Formula  Symmetry  Case  Theory  Remark  Result
zirconium-titanium-silicon amorphous alloy (56 at.% Zr, 33 at.% Ti and 11 at.% Si)  -  -  r2SCAN meta-GGA  a learned potential made the glass  states at Fermi level 1.1 per eV per atom; bare Sommerfeld coefficient 3.1 ×10⁻⁴ k_B/K per atom
SrCaNb2O6(100)  #121  8.4 Å thick film  PBEsol+DMFT  -  electronic heat capacity coefficient γ 20.58 mJ/(mol K²)
Lu2Pd2In  #127  -  r2SCAN meta-GGA  -  energy above hull 0.0 meV/atom; cohesive energy 4.76 eV/atom; states at Fermi level 0.45 per eV per atom; unenhanced Sommerfeld coefficient 5.30 mJ/(mol K²); density 10.82 g/cm³
MgRh2Si  Fm-3m  -  r2SCAN meta-GGA  -  energy above hull 0.0 meV/atom; cohesive energy 5.11 eV/atom; states at Fermi level 0.24 per eV per atom; unenhanced Sommerfeld coefficient 2.24 mJ/(mol K²); density 8.14 g/cm³
TiMo4N3  Cmcm  -  a learned potential, harmonic, at constant volume, without any electrons' part, on a structure that the potential relaxed and DFT didn't  -  harmonic heat capacity at 298 K by a learned potential 155.2 J/(mol K)
TbMn6Sn6  #191  -  r2SCAN meta-GGA  -  energy above hull 5 meV/atom; states at Fermi level 0.62 per eV per atom; unenhanced Sommerfeld coefficient 19.1 mJ/(mol K²); density 7.79 g/cm³; net moment without 4f moments 20.90 μB per formula unit; formation energy with spin-orbit coupling -0.193 eV/atom
TiNb6Pt  #38  -  r2SCAN meta-GGA  -  energy above hull 51 meV/atom; cohesive energy 6.36 eV/atom; states at Fermi level 0.96 per eV per atom; unenhanced Sommerfeld coefficient 18.16 mJ/(mol K²); density 9.62 g/cm³; formation energy with spin-orbit coupling -0.241 eV/atom
YRhBi  Pnma  -  r2SCAN meta-GGA  -  energy above hull 39 meV/atom; cohesive energy 4.76 eV/atom; states at Fermi level 0.49 per eV per atom; unenhanced Sommerfeld coefficient 3.45 mJ/(mol K²); density 9.89 g/cm³; formation energy with spin-orbit coupling -0.773 eV/atom